Computed values

compound & space group & system & method & remark & result \\
\hline
AuGe & Cmmm & - & DFT-r2SCAN & - & ΔE$_{f}$ 0.04 eV per atom \\
KUO2(SO4)(OH)·H2O & P21/c & - & DFT-HSE06 & - & calculated energy band gap 4.46 eV \\
monoclinic CdTiP$_{2}$O$_{8}$ & C2/m & - & DFT-r2SCAN & - & ΔE$_{hull}$ 5 meV atom⁻¹; cohesive energy per atom 5.45 eV per atom; crystal density 4.01 g cm⁻³ \\
monoclinic Mo$_{6}$WTa$_{2}$ & C2/m & - & DFT-r2SCAN & - & elastic constant C$_{44}$ 126 GPa; elastic constant C$_{55}$ 137 GPa; elastic constant C$_{66}$ 124 GPa; elastic constant C$_{15}$ -17.2 GPa; elastic constant C$_{25}$ 26.3 GPa; elastic constant C$_{35}$ -10.8 GPa \\
LaHfIr2Zn & I-4m2 & - & DFT-r2SCAN & - & elastic constant C$_{11}$ 165 GPa; elastic constant C$_{12}$ 105 GPa; elastic constant C$_{13}$ 121 GPa; elastic constant C$_{33}$ 206 GPa; elastic constant C$_{44}$ 11.9 GPa; elastic constant C$_{66}$ 49.3 GPa \\
rock-salt HoTe & Fm$\bar{3}$m & - & r2SCAN+rVV10 & - & electronic density of states N(E$_{F}$) with SO coupling 0.53 per eV per atom \\
amorphous Sb26Se52S22 & - & - & r2SCAN+rVV10 & a learned potential made the glass; its conductivities tend to be high & amorphous limit of thermal conductivity (Cahill–Pohl) at 300 K 0.27 W/m·K; Cahill–Pohl κ$_{min}$(T → ∞) 0.27 W/m·K; v$_{L}$ 2.24 km s⁻¹; transverse elastic wave velocity 1.21 km s⁻¹ \\
hexagonal Ti$_{2}$MnBa$_{3}$O$_{9}$ & P6$_{3}$mc & T = 300 K & r2SCAN+U & - & wavenumber below which vibrational modes carry 50% of the heat current 61 cm^-1; wavenumber below which vibrational modes carry 90% of the heat current 204 cm^-1 \\
Y2VO4(PO4) & I-4m2 & (310) surface, ending in O over O, YVO (out of YVO2) and O and, on the other side, ending in O (out of YVO2) over O, O, YP and O & DFT-r2SCAN & - & average surface energy 0.84 J/m²; occupied surface-state level above the bulk VBM 0.50 eV; average tensile surface stress (τ$_{11}$ + τ$_{22}$)/2 1.4 N/m \\
Hf2N2S & Immm & Hf vacancy & r2SCAN with HSE06 band edges & - & no-phonon line energy for electron trapping by the defect in charge state +2 1.67 eV; d$_{FC}$ (electron capture, initial charge state +2) 0.83 eV; average phonon energy ⟨ħω⟩ for electron trapping at a defect of charge +2 28 meV; S (Huang–Rhys, lower bound) for e⁻ capture at q = +2 29.4; classical CC-diagram barrier to nonradiative electron trapping by a defect of charge +2 0.22 eV; PL peak position for radiative electron capture by the +2 charge state 0.85 eV \\
orthorhombic Zn$_{2}$Na$_{11}$O$_{8}$ & Pmm2 & - & DFT-r2SCAN & - & worst-axis resistivity scaling figure of merit ρ$_{0}$ × λ 369 ×10⁻¹⁶ Ω m²; transport spin polarization P$_{t}$ -99 % \\
tetragonal USrRbO$_{4}$ & I4mm & - & r2SCAN+U & - & ΔE$_{f}$ -3.09 eV per atom \\
Rb2HgBr3Cl & Cm & - & MACE-MPA-0 (machine-learned potential) & - & ΔE$_{f}$ -1.38 eV per atom \\
Al4SnO7 & Pmn21 & - & DFT-r2SCAN & - & average phonon frequency of the Al atoms 476 cm^-1; average phonon frequency of the Sn atoms 121 cm^-1; average phonon frequency of the O atoms 488 cm^-1 \\
monoclinic ScAgSrSe$_{3}$ & P2$_{1}$/m & - & DFT-r2SCAN & - & highest polar LO phonon frequency 270 cm^-1 \\
monoclinic ordered AuGa$_{0.5}$Al$_{0.5}$ & P2$_{1}$/c & - & DFT-r2SCAN & - & ΔE$_{f}$ -0.25 eV per atom \\